r2SCAN with HSE06's shift run on amorphous Al59Ge41 oxide (remark: a learned potential made the glass) finished: theoretical optical band gap (Tauc) = 4.528 eV, n at 633 nm = 1.712
r2SCAN with HSE06's shift run on amorphous Zr0.59Ti0.31Ta0.1O2.05 (remark: a learned potential made the glass) finished: theoretical optical band gap (Tauc) = 4.469 eV, n at 633 nm = 2.226